- CaCdH2O2F2 (Pm): DFT-r2SCAN volume of the unit cell 94.50 Å³, number of atoms in the cell 8
- Ti2Pd2Zn (P4/mbm, No. 127): DFT-r2SCAN volume of the unit cell 159.6 Å³, number of formula units Z 2
- Sn3Ge5 (P3m1, No. 156): GFN1-xTB (tight binding) volume of the unit cell 218.5 Å³, number of formula units Z 1
- RbIrSeS (P3m1): DFT-r2SCAN volume of the unit cell (Z = 1) 91.76 Å³
- L10 PtMn: DFT-PBEsol (remark: doubtful: the run may have ended in a false, metastable or unconverged electronic or spin state) volume of the unit cell (Z = 1) 27.79 Å³
- Sc2Ti2Mn3Fe5 (P-6m2, No. 187): DFT-r2SCAN volume of the unit cell (Z = 1) 173.8 Å³, volume per atom 14.48 Å³
- C6F4BrNO (P2_1, No. 4): rVV10 volume of the unit cell 359.3 Å³, number of atoms in the cell 26
- Y6CoIr (Pmc2_1, No. 26): DFT-r2SCAN volume of the unit cell (Z = 2) 429.6 Å³
- W3Ir2Ni (P4/mmm, No. 123): r2SCAN+rVV10 volume of the unit cell (Z = 1) 85.24 Å³, volume per atom 14.21 Å³
- PdPt2BiTe (P2_1/m, No. 11): DFT-PBEsol volume of the unit cell (Z = 2) 204.2 Å³, volume per atom 20.42 Å³
- rutile GeO2 (P42/mnm): MACE-MPA-0+D3(BJ) (machine-learned potential) volume of the unit cell (6 atoms) 57.38 Å³, volume per atom 9.563 Å³
- monoclinic chromium(II) sulfide: r2SCAN+D4 volume of the unit cell (8 atoms) 130.2 Å³
- wurtzite ZnS (P63mc): r2SCAN+rVV10 volume of the unit cell (Z = 2) 77.44 Å³, volume per atom 19.36 Å³
- ScB3N4 (Imm2, No. 44): PBE+D3(BJ) volume of the unit cell 165.9 Å³, number of atoms in the cell 16
- Ru6Al (R-3): DFT-PBEsol volume of the unit cell (hexagonal axes, 21 atoms) 291.2 Å³
- CuAl3P2S2 (Pmn2_1, No. 31): DFT-r2SCAN volume of the unit cell 310.6 Å³, number of formula units Z 2
- Ga4SiGeS2 (I-4, No. 82): DFT-PBEsol volume of the unit cell 345.7 Å³, number of atoms in the cell 16
- ZrPtSi (Pnma): DFT-PBE volume of the unit cell 198.6 Å³, number of formula units Z 4
- Mg2CdIn2SiO8 (Cm, No. 8): DFT-PBE volume of the unit cell 347.0 Å³, number of atoms in the cell 28
- Hf2Zr2TaNb3Sn4 (C2, No. 5): DFT-PBEsol volume of the unit cell 492.1 Å³, number of formula units Z 2
- Ge3SiO8 (C2, No. 5): DFT-PBE volume of the unit cell 373.5 Å³, number of formula units Z 2, volume per atom 15.56 Å³
- Cu2Au2Ag (C2/c, No. 15): r2SCAN+rVV10+SOC volume of the unit cell (20 atoms) 297.0 Å³
- Cu3Au3Nb2Se8 (P222, No. 16): DFT-r2SCAN volume of the unit cell (16 atoms) 401.4 Å³, volume per atom 25.09 Å³
- VNb2W3 (P4/mmm, No. 123): DFT-PBEsol volume of the unit cell 94.39 Å³, number of atoms in the cell 6
- V8Al3Ga (Immm, No. 71): PET-MAD-S 1.6 (machine-learned potential) volume of the unit cell (24 atoms) 335.1 Å³
- SrSc2IrO6 (P2_1/c, No. 14): DFT-r2SCAN volume of the unit cell 1011 Å³, number of formula units Z 8, volume per atom 12.64 Å³
- VReSb4 (Cm): TM volume of the unit cell 241.6 Å³, number of formula units Z 2, volume per atom 20.13 Å³
- ReBeCN (P6_3mc, No. 186): DFT-r2SCAN volume of the unit cell (8 atoms) 72.16 Å³
- Cs2LiYI6 (Fm-3m): r2SCAN+rVV10 volume of the unit cell 1670 Å³, number of atoms in the cell 40
- vanadium monoxide (P4/nmm, No. 129): optPBE-vdW volume of the unit cell 36.35 Å³, number of atoms in the cell 4
- MgCoMn3O8 (P6_3mc, No. 186): r2SCAN0 (remark: not the ground state) volume of the unit cell (26 atoms) 259.6 Å³, volume per atom 9.984 Å³
- CuGaSi2N4 (I-4, No. 82): r2SCANh volume of the unit cell (Z = 2) 159.5 Å³